DFT results

According to DFT-r2SCAN, monoclinic Sc₂YGe [P2₁/m] has a cell volume V of 1901 Å³ and a number of atoms in the cell of 80.

According to r2SCAN+rVV10, trigonal VSnHf₂Se₈ [P3m1] has a cell volume V (Z = 1) of 292.2 Å³ and a volume per atom of 24.35 Å³.

According to DFT-r2SCAN, NiAs-type AlP has a cell volume V (4 atoms) of 63.94 Å³.

At the DFT-r2SCAN level, monoclinic WBa₂KO₆ [P2₁/c] shows a cell volume V of 336.0 Å³ and a number of atoms in the cell of 20.

According to DFT-r2SCAN, rhombohedral FeLu₂KS₆ [R-3] has a cell volume V (hexagonal axes, 30 atoms) of 722.4 Å³.

According to GFN1-xTB (tight binding), rhombohedral In₇P₆As [R3m] has a cell volume V (hexagonal axes) of 1126 Å³ and a number of formula units Z of 3.

According to DFT-r2SCAN, monoclinic AlPO₄ [Cc] has a cell volume V (Z = 4) of 374.2 Å³.

At the r2SCAN+rVV10 level, cubic GeTe [P2₁3] shows a cell volume V of 218.6 Å³, a number of formula units Z of 4 and a volume per atom of 27.33 Å³.

At the MS1 level, zinc-blende HgSe [F-43m] shows a cell volume V (Z = 4) of 235.7 Å³.

At the DFT-PBEsol level, NaCl-type LiI shows a cell volume V (Z = 4) of 206.0 Å³.

According to DFT-r2SCAN, triclinic ReVO₆ [P1] has a cell volume V of 104.2 Å³, a number of formula units Z of 1 and a volume per atom of 13.03 Å³.

At the DFT-HSE06 level, LaInO3 [Imma] shows a cell volume V (Z = 4) of 281.9 Å³.